| formula | space group | case | theory | remark | result | expt. |
|---|---|---|---|---|---|---|
| ScZr4Ti3Fe16 | P-43m | - | r2SCAN meta-GGA | - | net moment 1.14 μB per atom | - |
| gallium aluminum arsenide GaAl2As3 | Cc, No. 9 | - | HSE06 hybrid DFT | - | calculated band gap 2.06 eV | - |
| niobium phosphide Nb3P2 | Pnma, No. 62 | - | r2SCAN+rVV10 | - | calculated band gap 0.00 eV | - |
| potassium lead copper fluoride K3PbCu2F9 | P-3m1, No. 164 | - | r2SCAN meta-GGA | - | calculated whole band gap of the insulating spin 3.93 eV | - |
| Tl2BiAsTe4 | P2/m | - | r2SCAN+rVV10 | - | energy of formation -0.22 eV per atom | - |
| barium copper sulfide BaCu4S3 | Cmcm, No. 63 | electron trapped by its own lattice distortion | r2SCAN meta-GGA | The perfect crystal gains by a distortion that a defect or a carrier set off in another calculation, so it is probably unstable at 0 K, and these numbers are for the undistorted form; no self-trapped carrier was found | trapping energy 0.00 eV | - |
| scandium cobalt silicide ScCoSi | P4/nmm, No. 129 | - | HISS | - | density of states within about 0.2 eV of the Fermi level 0.259 states/eV per atom | - |
| GePTe3 | R-3, No. 148 | -3% equibiaxial strain in (0001) | vdW-DF3-opt2 | - | lowest optical phonon at the zone centre (negative if imaginary) 52.98 cm⁻¹ | - |
| intermetallic Nb3NiRu2 | Cmmm, No. 65 | - | r2SCAN meta-GGA | - | energy of formation -0.21 eV per atom | - |
| SiC(111)B (F-43m)/ZrO2(111) (Fm-3m) | - | - | r2SCAN+rVV10 with HSE06 band edges | - | valence offset (film less substrate) 2.01 eV; conduction offset (film less substrate) -0.765 eV | the interface of ZrO2 with SiC (4H): conduction band offset = 1.6 eV (ZrO2's edge is the higher) |
| lanthanum copper oxide La3CuO | Pnma, No. 62 | - | r2SCAN meta-GGA | metallic, and in good metals electrons carry most of the heat | bulk over shear modulus 2.49; longitudinal sound speed 3.80 km/s; transverse sound speed 1.95 km/s; mean sound speed 2.18 km/s; Debye temperature 224 K; minimum lattice thermal conductivity 0.51 W/(m K) | - |
| calcium gallium tantalum oxide Ca2GaTaO6 | C2/m, No. 12 | - | r2SCAN meta-GGA | - | electron density of states mass 0.85 m_e; effective density of conduction states at 300 K 2e+19 per cm³; distance to the next conduction band 0.28 eV; hole mass 1.9 m_e; hole density of states mass 3.2 m_e; effective density of valence states at 300 K 1.5e+20 per cm³ | - |